First-principles data

Q: What does r²SCAN give for AlB2PAs2 (Imm2)?
A: The lowest optical phonon at the zone centre (negative if imaginary) is 158.4 cm⁻¹, the mean lattice thermal conductivity at 300 K is 102.3 W/(m K) and the mean lattice thermal conductivity at 300 K with a single isotope of each element is 103.4 W/(m K).

When SiO2 (amorphous) is measured, the electron mass is 0.5 m_e (film, tunnelling effective mass, thermally grown thin oxide, Fowler-Nordheim tunnelling).
Q: What does PBEsol+D3 give for α-cristobalite SiO2 (P41212) (+3% shear strain between [001] and [110])?
A: The mean electron effective mass is 0.60 electron masses.